DFT results

Q: What does PET-MAD-S 1.6 (machine-learned potential) give for wurtzite HgTe in P63mc?
A: The volume of the conventional unit cell (Z = 2) is 142.4 Å³.

Q: What does r²SCAN give for Ce2Ni7Al3 in Cmmm?
A: The volume of the conventional unit cell is 348.0 Å³ and the number of atoms in the cell is 24.

Q: What does rSCAN give for AuAlS2 in I-42d?
A: The volume of the conventional unit cell (16 atoms) is 331.9 Å³.

Q: What does GGA-PBEsol give for RuCo₂IrRh₂Al₆ in Pmm2?
A: The volume of the conventional unit cell is 151.0 Å³, the number of atoms in the cell is 12 and the volume per atom is 12.58 Å³.

Task: estimate the r²SCAN result for Zn₃MoO₅ in P6₃/mmc.
Answer: volume of the conventional unit cell (18 atoms) 233.3 Å³

Q: What does r²SCAN give for KNO in P21/c?
A: The volume of the conventional unit cell (12 atoms) is 187.6 Å³.

Q: What does GGA-PBEsol give for La₃SbBiAs in C2/c?
A: The volume of the conventional unit cell (Z = 4) is 776.9 Å³ and the volume per atom is 32.37 Å³.

Q: What does r²SCAN give for Ti₂TcO₆ in Pm?
A: The volume of the conventional unit cell is 574.6 Å³, the number of atoms in the cell is 54 and the volume per atom is 10.64 Å³.

Q: What does SevenNet-0+D3(BJ) (machine-learned potential) give for AlBN₂ in P4̄m2?
A: The volume of the conventional unit cell is 32.12 Å³ and the number of atoms in the cell is 4.

Q: What does LDA give for MoW₂Se₃Te₃ in P3m1?
A: The volume of the conventional unit cell is 198.7 Å³, the number of atoms in the cell is 9 and the volume per atom is 22.08 Å³.

Q: What does r²SCAN give for VRe7 in P4/mmm?
A: The volume of the conventional unit cell (Z = 1) is 116.7 Å³ and the volume per atom is 14.59 Å³.

Task: estimate the r2SCAN+D4 result for LaH₂Cl in R3̄m.
Answer: volume of the conventional unit cell (hexagonal axes) 417.3 Å³ and number of atoms in the cell 24

Task: estimate the PBE+D3(BJ) result for Mg2SnPbO4 in I4mm.
Answer: volume of the conventional unit cell (Z = 2) 275.5 Å³ and volume per atom 17.22 Å³

Q: What does r²SCAN give for BaSr₁₄La in P4/mmm?
A: The volume of the conventional unit cell is 889.6 Å³ and the number of formula units Z is 1.

Task: estimate the r²SCAN result for ZnCdTe₂ in P4/mmm.
Answer: volume of the conventional unit cell 104.4 Å³ and number of formula units Z 1

Q: What does rev-vdW-DF2 give for BaPbN₂C₂S₂Cl₂ in Pm?
A: The volume of the conventional unit cell (10 atoms) is 217.3 Å³.